Computed values

1. orthorhombic ordered Cu3Sn0.5Si0.5 in Pmm2: r2SCAN ωp 6.70 eV, rms Fermi velocity ⟨v_F²⟩^(1/2) 9.70 ×10⁵ m/s, ρ0λ product 10.9 ×10⁻¹⁶ Ω m², lowest free-carrier plasma energy 6.20 eV, highest plasma frequency ωp in any direction 7.56 eV, ρλ product along the best axis 8.97 ×10⁻¹⁶ Ω m²
2. hexagonal TiVB4 in P6/mmm: r2SCAN ωp 5.64 eV, rms Fermi velocity ⟨v_F²⟩^(1/2) 5.60 ×10⁵ m/s, ρ0λ product 8.88 ×10⁻¹⁶ Ω m², lowest free-carrier plasma energy 5.38 eV, highest plasma frequency ωp in any direction 5.76 eV, ρλ product along the best axis 8.37 ×10⁻¹⁶ Ω m²
3. orthorhombic Sr3Pd4Ge4 in Immm: r2SCAN ωp 3.85 eV, rms Fermi velocity ⟨v_F²⟩^(1/2) 5.35 ×10⁵ m/s, ρ0λ product 18.8 ×10⁻¹⁶ Ω m², lowest free-carrier plasma energy 2.38 eV, highest plasma frequency ωp in any direction 4.76 eV, ρλ product along the best axis 12.9 ×10⁻¹⁶ Ω m²
4. monoclinic Pd4InBi in C2/m: r2SCAN ωp 5.45 eV, rms Fermi velocity ⟨v_F²⟩^(1/2) 7.16 ×10⁵ m/s, ρ0λ product 12.4 ×10⁻¹⁶ Ω m², lowest free-carrier plasma energy 5.09 eV, highest plasma frequency ωp in any direction 5.85 eV, ρλ product along the best axis 10.8 ×10⁻¹⁶ Ω m²